Computed values

## Hf2RhZn [P4/mmm]
r2SCAN meta-GGA results
energy above hull: 45 meV/atom
cohesive energy: 5.46 eV/atom
states at Fermi level: 0.52 per eV per atom
unenhanced Sommerfeld coefficient: 4.92 mJ/(mol K²)
density: 12.49 g/cm³
formation energy with spin-orbit coupling: -0.556 eV/atom

## tetragonal IrNi2 [I4/mmm]
r2SCAN meta-GGA results
energy above hull: 73 meV/atom
cohesive energy: 5.42 eV/atom
states at Fermi level: 1.01 per eV per atom
unenhanced Sommerfeld coefficient: 7.17 mJ/(mol K²)
density: 14.24 g/cm³
formation energy with spin-orbit coupling: 0.050 eV/atom

## tetragonal GaPt9Nb2 [P4/mmm]
r2SCAN meta-GGA results
energy above hull: 51 meV/atom
cohesive energy: 6.17 eV/atom
states at Fermi level: 0.64 per eV per atom
unenhanced Sommerfeld coefficient: 18.0 mJ/(mol K²)
density: 17.99 g/cm³
formation energy with spin-orbit coupling: -0.574 eV/atom

## orthorhombic Pd2Rh2Nb [Cmcm]
r2SCAN meta-GGA results
energy above hull: 54 meV/atom
cohesive energy: 5.51 eV/atom
states at Fermi level: 0.73 per eV per atom
unenhanced Sommerfeld coefficient: 8.65 mJ/(mol K²)
density: 11.46 g/cm³

## YIrSi2 [Cmcm]
r2SCAN meta-GGA results
energy above hull: 25 meV/atom
cohesive energy: 6.15 eV/atom
states at Fermi level: 0.40 per eV per atom
unenhanced Sommerfeld coefficient: 3.76 mJ/(mol K²)
density: 7.83 g/cm³
formation energy with spin-orbit coupling: -1.000 eV/atom

## orthorhombic Ag3LaSr [Cmcm]
r2SCAN meta-GGA results
energy above hull: 35 meV/atom
cohesive energy: 3.13 eV/atom
states at Fermi level: 0.55 per eV per atom
unenhanced Sommerfeld coefficient: 6.50 mJ/(mol K²)
density: 6.60 g/cm³

## triclinic Ti3Te5 [P-1]
r2SCAN+rVV10 results
energy above hull: 9 meV/atom
cohesive energy: 4.26 eV/atom
states at Fermi level: 0.48 per eV per atom
unenhanced Sommerfeld coefficient: 9.12 mJ/(mol K²)
density: 6.26 g/cm³
formation energy with spin-orbit coupling: -0.845 eV/atom

## cubic Sn2Sc6CO [Fm-3m]
r2SCAN meta-GGA results
energy above hull: 17 meV/atom
cohesive energy: 5.39 eV/atom
states at Fermi level: 0.51 per eV per atom
unenhanced Sommerfeld coefficient: 11.9 mJ/(mol K²)
density: 4.95 g/cm³
formation energy with spin-orbit coupling: -1.278 eV/atom

## orthorhombic GaAg14Mg [Amm2]
r2SCAN meta-GGA results
energy above hull: 13 meV/atom
cohesive energy: 2.82 eV/atom
states at Fermi level: 0.34 per eV per atom
unenhanced Sommerfeld coefficient: 12.6 mJ/(mol K²)
density: 9.64 g/cm³

## tetragonal IrRb4SbCl12 [P4/mmm]
r2SCAN+rVV10 results
energy above hull: 0.0 meV/atom
cohesive energy: 3.23 eV/atom
states at Fermi level: 0.23 per eV per atom
unenhanced Sommerfeld coefficient: 9.7 mJ/(mol K²)
density: 3.70 g/cm³
formation energy with spin-orbit coupling: -1.602 eV/atom

## orthorhombic GaSc3S [Pnma]
r2SCAN meta-GGA results
energy above hull: 24 meV/atom
cohesive energy: 4.73 eV/atom
states at Fermi level: 0.51 per eV per atom
unenhanced Sommerfeld coefficient: 5.95 mJ/(mol K²)
density: 3.96 g/cm³

## cubic BiNi6La12 [Im-3]
r2SCAN meta-GGA results
energy above hull: 8 meV/atom
cohesive energy: 4.41 eV/atom
states at Fermi level: 1.21 per eV per atom
unenhanced Sommerfeld coefficient: 54.3 mJ/(mol K²)
density: 6.80 g/cm³
formation energy with spin-orbit coupling: -0.332 eV/atom

## Sc2BiTe [R3m]
r2SCAN+rVV10 results
energy above hull: 99 meV/atom
cohesive energy: 4.40 eV/atom
states at Fermi level: 0.48 per eV per atom
unenhanced Sommerfeld coefficient: 4.56 mJ/(mol K²)
density: 6.72 g/cm³
formation energy with spin-orbit coupling: -1.015 eV/atom

## cubic Ir2Ag2O7 [Fd-3m]
r2SCAN meta-GGA results
energy above hull: 0.0 meV/atom
cohesive energy: 4.22 eV/atom
states at Fermi level: 0.79 per eV per atom
unenhanced Sommerfeld coefficient: 20.4 mJ/(mol K²)
density: 9.25 g/cm³
formation energy with spin-orbit coupling: -0.623 eV/atom

## Pd3Se4 [C2/m]
r2SCAN meta-GGA results
energy above hull: 46 meV/atom
cohesive energy: 3.52 eV/atom
states at Fermi level: 0.41 per eV per atom
unenhanced Sommerfeld coefficient: 6.79 mJ/(mol K²)
density: 7.65 g/cm³

## monoclinic Al3Zn3Ba [P2_1/m]
r2SCAN meta-GGA results
energy above hull: 89 meV/atom
cohesive energy: 2.62 eV/atom
states at Fermi level: 0.32 per eV per atom
unenhanced Sommerfeld coefficient: 5.25 mJ/(mol K²)
density: 4.73 g/cm³

## Ta6MnSn2 [P-62m]
r2SCAN meta-GGA results
energy above hull: 119 meV/atom
cohesive energy: 6.36 eV/atom
states at Fermi level: 0.57 per eV per atom
unenhanced Sommerfeld coefficient: 12.06 mJ/(mol K²)
density: 14.1 g/cm³
formation energy with spin-orbit coupling: 0.012 eV/atom

## La3Ga3Si [Imm2]
r2SCAN meta-GGA results
energy above hull: 25 meV/atom
cohesive energy: 4.34 eV/atom
states at Fermi level: 0.63 per eV per atom
unenhanced Sommerfeld coefficient: 10.36 mJ/(mol K²)
density: 6.01 g/cm³

## monoclinic Cu2Y4S [C2/m]
r2SCAN meta-GGA results
energy above hull: 39 meV/atom
cohesive energy: 4.65 eV/atom
states at Fermi level: 0.62 per eV per atom
unenhanced Sommerfeld coefficient: 10.22 mJ/(mol K²)
density: 5.15 g/cm³

## monoclinic GeIrTe4 [C2/m]
r2SCAN+rVV10 results
energy above hull: 50 meV/atom
cohesive energy: 3.80 eV/atom
states at Fermi level: 0.45 per eV per atom
unenhanced Sommerfeld coefficient: 6.36 mJ/(mol K²)
density: 8.31 g/cm³
formation energy with spin-orbit coupling: -0.185 eV/atom

## tetragonal CuPd5Ti2 [I4/mmm]
r2SCAN meta-GGA results
energy above hull: 73 meV/atom
cohesive energy: 4.74 eV/atom
states at Fermi level: 0.64 per eV per atom
unenhanced Sommerfeld coefficient: 12.08 mJ/(mol K²)
density: 9.89 g/cm³

## tetragonal Cu3MoTi4 [P4/mmm]
r2SCAN meta-GGA results
energy above hull: 45 meV/atom
cohesive energy: 4.60 eV/atom
states at Fermi level: 0.67 per eV per atom
unenhanced Sommerfeld coefficient: 12.64 mJ/(mol K²)
density: 6.72 g/cm³

## cubic GaCuPdNi [F-43m]
r2SCAN meta-GGA results
energy above hull: 66 meV/atom
cohesive energy: 4.18 eV/atom
states at Fermi level: 0.51 per eV per atom
unenhanced Sommerfeld coefficient: 4.84 mJ/(mol K²)
density: 9.83 g/cm³

## tetragonal AgPd2Mg [P4/mmm]
r2SCAN meta-GGA results
energy above hull: 4 meV/atom
cohesive energy: 3.63 eV/atom
states at Fermi level: 0.26 per eV per atom
unenhanced Sommerfeld coefficient: 2.44 mJ/(mol K²)
density: 9.06 g/cm³

## cubic AgPt4Ca [F-43m]
r2SCAN meta-GGA results
energy above hull: 0.0 meV/atom
cohesive energy: 5.21 eV/atom
states at Fermi level: 0.52 per eV per atom
unenhanced Sommerfeld coefficient: 7.32 mJ/(mol K²)
density: 14.41 g/cm³
formation energy with spin-orbit coupling: -0.574 eV/atom

## trigonal Cu8Sc3Y [P3m1]
r2SCAN meta-GGA results
energy above hull: 30 meV/atom
cohesive energy: 4.16 eV/atom
states at Fermi level: 0.67 per eV per atom
unenhanced Sommerfeld coefficient: 19.0 mJ/(mol K²)
density: 6.65 g/cm³

## tetragonal Pt3RuCa2Si4 [P-4m2]
r2SCAN meta-GGA results
energy above hull: 0.0 meV/atom
cohesive energy: 5.62 eV/atom
states at Fermi level: 0.39 per eV per atom
unenhanced Sommerfeld coefficient: 9.2 mJ/(mol K²)
density: 8.54 g/cm³
formation energy with spin-orbit coupling: -0.991 eV/atom

## monoclinic AgPd2Y8 [C2/m]
r2SCAN meta-GGA results
energy above hull: 52 meV/atom
cohesive energy: 4.36 eV/atom
states at Fermi level: 0.99 per eV per atom
unenhanced Sommerfeld coefficient: 25.7 mJ/(mol K²)
density: 5.70 g/cm³

## orthorhombic GaCu [Pnma]
r2SCAN meta-GGA results
energy above hull: 66 meV/atom
cohesive energy: 3.42 eV/atom
states at Fermi level: 0.22 per eV per atom
unenhanced Sommerfeld coefficient: 1.02 mJ/(mol K²)
density: 7.89 g/cm³

## orthorhombic Pd6Li5Ge [Cmmm]
r2SCAN meta-GGA results
energy above hull: 0.0 meV/atom
cohesive energy: 3.54 eV/atom
states at Fermi level: 0.21 per eV per atom
unenhanced Sommerfeld coefficient: 5.9 mJ/(mol K²)
density: 7.88 g/cm³

## tetragonal Ru2NbHf [P4/mmm]
r2SCAN meta-GGA results
energy above hull: 66 meV/atom
cohesive energy: 6.87 eV/atom
states at Fermi level: 0.83 per eV per atom
unenhanced Sommerfeld coefficient: 7.80 mJ/(mol K²)
density: 12.07 g/cm³
formation energy with spin-orbit coupling: -0.526 eV/atom

## Zr3Bi2Sb [Cmcm]
r2SCAN+rVV10 results
energy above hull: 0.0 meV/atom
cohesive energy: 4.94 eV/atom
states at Fermi level: 0.56 per eV per atom
unenhanced Sommerfeld coefficient: 7.92 mJ/(mol K²)
density: 9.20 g/cm³
formation energy with spin-orbit coupling: -0.615 eV/atom